First-principles data

Na3Ag2In9 [Immm] | r2SCAN | magnetic moment 0.00 μB/atom
MgTiCu$_4$Al$_2$ intermetallic [P4/mmm, #123] | r2SCAN | mean interband ε2 from 800 to 2500 nm 26
spinel ZnGa2O4 [Fd-3m], neutral O vacancy, O-rich | r2SCAN | formation energy 5.36 eV
Sc$_5$Mg$_2$Ni$_2$Au intermetallic [P4/mbm, #127] | r2SCAN | electrons per atom (filled shells, Sc 3d) 2.0 | band centre from the Fermi level (filled shells, Sc 3d) -1.63 eV | electrons per atom (filled shells, Ni 3d) 8.9 | band centre from the Fermi level (filled shells, Ni 3d) -2.32 eV | electrons per atom (filled shells, Au 5d) 9.6 | band centre from the Fermi level (filled shells, Au 5d) -5.35 eV
Cr3WTi2C6 [C2/m], -4.5% uniaxial strain along [010] | BEEF-vdW (remark: doubtful) | energy relative to the unstrained cell 21.19 meV/atom | uniaxial stress, positive in tension -16.87 GPa
Y$_3$RhPt$_2$Al$_2$Sn [Amm2, #38] | r2SCAN | formation energy -1.12 eV/atom
tungsten germanide WGe$_2$ [I4/mmm, #139] | r2SCAN | rise of the highest Raman-active line for 1% of linear compression 12.1 cm⁻¹
Ni$_3$Pd$_2$Ga$_8$ intermetallic [Cmmm, #65] | r2SCAN | interband ε2 (0.5 eV) 106 | interband ε2 (0.75 eV) 51 | interband ε2 (1 eV) 28 | interband ε2 (1.25 eV) 18 | interband ε2 (1.5 eV) 15 | interband ε2 (2 eV) 11
thallium neptunium tin chloride TlNpSnCl$_6$ [P$\bar{3}$1c, #163] | r²SCAN+U | mean Bader basin volume (Tl) 34.5 Å³ | mean Bader basin volume (Np) 21.6 Å³ | mean Bader basin volume (Sn) 22.6 Å³ | mean Bader basin volume (Cl) 36.4 Å³
C36 NbZn2 [P63/mmc] | r2SCAN (remark: metallic, and in good metals electrons carry most of the heat) | electronic thermal conductivity by Wiedemann Franz at 300 K 20 W/(m K) | bulk over shear modulus 1.63 | longitudinal sound speed 5.80 km/s | transverse sound speed 3.37 km/s | mean sound speed 3.74 km/s | Debye temperature 454 K | minimum lattice thermal conductivity 1.2 W/(m K)
Tl$_2$MgNiAl$_{10}$F$_{36}$ (11$\bar{2}$0) surface [P3m1, #156] | r2SCAN | surface ionization energy 7.62 eV
K$_2$CaCu$_6$O$_2$(AsO$_4$)$_4$ [C2, #5] | r2SCAN | energy above hull 6 meV/atom | cohesive energy 4.30 eV/atom | density 4.30 g/cm³
YCu4Al8 [I4/mmm], (100) surface, ending in half a plane of Al over YAl4 | r2SCAN | work function 4.07 eV
4H-SiC [P63mc], vanadium (V, which isn't a vacancy) on Si's site next to interstitial H | r2SCAN | binding energy (positive if they attract) (V_Si(+1) + H_i(+1) → V_Si–H_i(+2)) 0.52 eV | binding energy (positive if they attract) (V_Si(0) + H_i(+1) → V_Si–H_i(+1)) 0.96 eV | binding energy (positive if they attract) (V_Si(-1) + H_i(+1) → V_Si–H_i(0)) 1.67 eV | binding energy (positive if they attract) (V_Si(0) + H_i(-1) → V_Si–H_i(-1)) 0.84 eV | binding energy (positive if they attract) (V_Si(-1) + H_i(-1) → V_Si–H_i(-2)) 0.35 eV
FeIr$_6$Ga intermetallic [P4/mmm, #123] | r2SCAN | states at the Fermi level per eV per atom of its element (Fe 3d) 0.46 | states at the Fermi level per eV per atom of its element (Ir 5d) 0.97 | states at the Fermi level per eV per atom of its element (Ga 4s) 0.098 | states at the Fermi level per eV per atom of its element (Ga 4p) 0.12
ordered Sn$_{0.5}$Ge$_{0.5}$Te [Pm, #6] | r²SCAN+rVV10 | elastic constant (C44) 13.2 GPa | elastic constant (C55) 12.4 GPa | elastic constant (C66) 48.1 GPa | elastic constant (C15) 4.7 GPa | elastic constant (C25) 4.2 GPa | elastic constant (C35) 5.2 GPa
C$_{12}$H$_{11}$N$_3$O$_3$ [P$\bar{1}$, #2] | r²SCAN+rVV10 shifted to the HSE06 gap | calculated onset above band gap 0.03 eV | onset of direct absorption at 10 per μm 2.88 eV | direct absorption at 589 nm 0.00 per μm | efficiency of an ideal solar cell 0.5 μm thick by direct absorption 6.0 %
M-DyTaO$_4$, at a temperature of 600 K | r2SCAN | lattice thermal conductivity within one 100 nm grain (a) 3.1 W/(m K) | lattice thermal conductivity within one 100 nm grain (b) 2.1 W/(m K) | lattice thermal conductivity within one 100 nm grain (c) 3.0 W/(m K)
zirconium sulfide ZrS [P4/nmm, #129] | r2SCAN | thermal pressure at 300 K (a) 6.2 MPa/K | thermal pressure at 300 K (b) 6.2 MPa/K | thermal pressure at 300 K (c) 2.6 MPa/K
Sc7Se6S [R-3], spin-orbit: if heavy | r²SCAN with the coupling to phonons | Sommerfeld coefficient γ in r2SCAN, with any correction for spin-orbit coupling 19.74 mJ/(mol K²)
NiCu$_2$Au$_8$ intermetallic [C2/m, #12] | r2SCAN | electrons per atom (filled shells, Ni 3d) 9.0 | band centre from the Fermi level (filled shells, Ni 3d) -0.99 eV | electrons per atom (filled shells, Cu 3d) 9.8 | band centre from the Fermi level (filled shells, Cu 3d) -2.40 eV | electrons per atom (filled shells, Au 5d) 9.8 | band centre from the Fermi level (filled shells, Au 5d) -4.54 eV
SrPd$_3$Sn$_2$ intermetallic [P6/mmm, #191] | r2SCAN | calculated band gap 0.00 eV
Cs$_2$TcCl$_5$F [I4mm, #107] | HSE06 | calculated least direct gap 3.43 eV
B5N3PAs [Imm2], +4.5% biaxial strain in the (100) plane | PBEsol | energy relative to the unstrained cell 54.21 meV/atom | mean in-plane stress, positive in tension 19.57 GPa
Ca$_3$Mg$_4$Sn$_4$ intermetallic [Immm, #71] | r2SCAN | bulk modulus 45 GPa
calcium palladium oxide Ca$_2$PdO$_4$ [Pbam, #55], calcium vacancy | r²SCAN with HSE06 band edges | zero phonon line (electron capture at charge -1) 1.47 eV | relaxation energy (electron capture at charge -1) 0.47 eV | mean phonon energy (electron capture at charge -1) 63 meV | lower bound on the Huang Rhys factor (electron capture at charge -1) 7.4 | classical barrier to nonradiative capture (electron capture at charge -1) 0.54 eV | emission peak if radiative (electron capture at charge -1) 1.00 eV
hafnium copper phosphide Hf$_4$CuP [P4/mcc, #124] | r2SCAN | bulk modulus 142 GPa
ordered Cd$_{0.25}$Zn$_{0.75}$Se [P$\bar{4}$m2, #115], selenium on the cadmium site | r²SCAN+rVV10 with HSE06 band edges | transition level above valence band (+2/+1) 0.03 eV | transition level below conduction band (+2/+1) 2.07 eV | transition level above valence band (+1/0) 0.48 eV | transition level below conduction band (+1/0) 1.63 eV | transition level above valence band (0/-1) 1.61 eV | transition level below conduction band (0/-1) 0.49 eV
hexagonal La$_2$O$_3$ [P$\bar{3}$m1, #164], cobalt on the lanthanum site | HSE06 | transition level above valence band (+1/0) 0.94 eV | transition level below conduction band (+1/0) 4.34 eV | transition level above valence band (0/-1) 2.02 eV | transition level below conduction band (0/-1) 3.25 eV | transition level above valence band (-1/-2) 4.44 eV | transition level below conduction band (-1/-2) 0.84 eV
Dion–Jacobson CsNdTa$_2$O$_7$ [P4/mmm, #123], n-type carriers | HSE06 | highest power factor over relaxation time (300 K) 5.2 ×10¹⁰ W/(m K² s) | highest power factor over relaxation time (600 K) 11 ×10¹⁰ W/(m K² s) | highest power factor over relaxation time (900 K) 20 ×10¹⁰ W/(m K² s)
RbReO4 [I41/a] | HSE06 | electronic permittivity 2.52 | refractive index 1.59 | birefringence 0.023 | reflectance below the gap 0.052 | electronic polarisability 9.06 Å³ per formula unit
La2GeTe [P42/mmc] | r²SCAN+rVV10 | formation energy -1.48 eV/atom